Simulation summary

r2SCAN+rVV10 gives lanthanum bismuth nitride (La3BiN) (space group #221) an electrons per atom (filled shells, Bi 6p) of 3.5, a band centre from the Fermi level (filled shells, Bi 6p) of -2.94 eV, an electrons per atom (filled shells, N 2p) of 3.9 and a band centre from the Fermi level (filled shells, N 2p) of -3.30 eV. MEAM (force field) gives Mn3Fe2Co2 (space group R3m) a volume of 11.7 Å³ per atom.